DFT (r2SCAN) predicts that hexagonal Re [#194] (under uniaxial strain of +3% in the [0001] direction) has a near-Fermi-level density of states (DOS, window half-width ≈ 0.2 eV) of 0.655 states/eV per atom, a ⟨vF⟩ of 6.002 10⁵ m/s, an E_strained − E_unstrained of 23.76 meV atom⁻¹ and a tension-positive uniaxial stress of 16.98 GPa. DFT-PBE gives cubic Al2Y [#227] a near-Fermi-level density of states (DOS, window half-width ≈ 0.2 eV) of 0.584 states/eV per atom. AM05+SOC predicts that hexagonal VW2N3 [#187] has a near-Fermi-level density of states (DOS, window half-width ≈ 0.2 eV) of 0.470 states/eV per atom. DFT-PBEsol gives a thin (001)-oriented layer of NiB (approx. thickness 9 Å, Al instead of the outermost B) a near-Fermi-level density of states (DOS, window half-width ≈ 0.2 eV) of 0.429 states/eV per atom. r2SCAN+rVV10 gives cubic Tl3Ca [#221] a near-Fermi-level density of states (DOS, window half-width ≈ 0.2 eV) of 0.508 states/eV per atom and a ⟨vF⟩ of 9.477 10⁵ m/s. DFT-PBEsol predicts that tetragonal TaTi2ZrN4 [#99] has a near-Fermi-level density of states (DOS, window half-width ≈ 0.2 eV) of 0.397 states/eV per atom, a shear modulus (VRH average) of 168.2 GPa, a Young's modulus E in the Hill approximation of 424.2 GPa, a single-crystal elastic constant C11 of 511.3 GPa, a single-crystal elastic constant C12 of 263.9 GPa and a single-crystal elastic constant C13 of 128.9 GPa. AM05 gives cubic Pt7Li [#225] a near-Fermi-level density of states (DOS, window half-width ≈ 0.2 eV) of 1.063 states/eV per atom. vdW-DF-cx predicts that tetragonal ReK2F4Cl2 [#123] (at a pressure of 3 GPa) (remark: doubtful) has a near-Fermi-level density of states (DOS, window half-width ≈ 0.2 eV) of 0.428 states/eV per atom.